Simulation summary

- Li3Er2BiS6 [C2/m]: r²SCAN shifted to the HSE06 gap index of refraction at 589 nm for light polarized perpendicular to the ab-plane 2.58, refractive index for 589 nm light polarised parallel to the a-axis 2.72, index of refraction for b-polarized light (589 nm) 2.72
- Na2ZnGe2Se6 [I4/mcm]: r²SCAN+rVV10 shifted to the HSE06 gap real part of the refractive index at 589 nm with the electric field perpendicular to c 2.52, index of refraction along c at a wavelength of 589 nm 2.85